First-principles data

We ran r2SCAN meta-GGA on cubic zinc monosulfide and found that its total magnetic moment is 0.00 μB/formula unit.

We ran HSE06 hybrid DFT on MnGeS2 (space group C2/m) and found that its total magnetic moment is 0.00 μB/formula unit.

When Mo2Ru3Ni (space group P-6m2) is calculated with HSE06 hybrid DFT (remark: another spin order may be lower), the total magnetic moment is 1.00 μB/formula unit.

We ran r2SCAN+U on Fe4Y2Ba6O15 (space group P2/c) and found that its total magnetic moment is 0.00 μB/formula unit.

We ran r2SCAN meta-GGA on InOsDy4 (space group F-43m) (remark: 4f moments left out) and found that its total magnetic moment is 0.00 μB/formula unit.

We ran r2SCAN+rVV10 on FeCdO2 (space group P4/mmm) (remark: another spin order may be lower) and found that its total magnetic moment is 3.81 μB/formula unit.

We ran DFT (PBEsol) on V4FeO4 (space group I4/m) (remark: another spin order may be lower) and found that its total magnetic moment is 1.55 μB/formula unit.

We ran r2SCAN meta-GGA on Pt3Fe5N (space group I-4m2) and found that its total magnetic moment is 16.31 μB/formula unit.